Calculated properties

r2SCAN predicts that LaY<sub>3</sub>Te<sub>4</sub>O<sub>4</sub> (space group No. 5) has a volume of the conventional unit cell of 517.1 Å³, a number of atoms in the cell of 24 and a volume per atom of 21.54 Å³.
LDA predicts that CdSn<sub>5</sub>O<sub>6</sub> (space group No. 35) has a volume of the conventional unit cell of 390.7 Å³, a number of atoms in the cell of 24 and a volume per atom of 16.28 Å³.
AM05 gives CuRu (space group No. 221) a volume of the conventional unit cell of 24.66 Å³ and a number of atoms in the cell of 2.
PET-OMat-S (machine-learned potential) gives barium selenide (space group No. 186) a volume of the conventional unit cell (Z = 4) of 356.6 Å³.
r2SCAN gives AgAs<sub>3</sub>O<sub>8</sub> (space group No. 12) a volume of the conventional unit cell (24 atoms) of 316.6 Å³ and a volume per atom of 13.19 Å³.
r2SCAN predicts that Hg<sub>2</sub>AuGaO<sub>4</sub> (space group No. 10) has a volume of the conventional unit cell of 120.0 Å³ and a number of formula units Z of 1.
r2SCAN predicts that Ir<sub>3</sub>Zn<sub>22</sub> (space group No. 12) has a volume of the conventional unit cell (Z = 2) of 723.5 Å³.
r2SCAN predicts that KCo<sub>2</sub>As<sub>2</sub> (space group No. 139) has a volume of the conventional unit cell (10 atoms) of 191.3 Å³.